Computed values

r²SCAN predicts that NiCo2Pt6Mg3 (C2/m) has an average bond length from Ni to its 12 closest atoms of 2.733 Å and an average bond length from Co to its 12 closest atoms of 2.728 Å.